Calculated properties

At the r²SCAN, at 300 K with vibrations level, VCrAlGe (space group F-43m) shows a volume at 300 K with vibrations by r2SCAN of 14.95 Å³ per atom.
According to r²SCAN, at 300 K with vibrations, Lu$_2$IBr$_5$ (space group F222, No. 22) has a volume at 300 K with vibrations by r2SCAN of 48.81 Å³ per atom.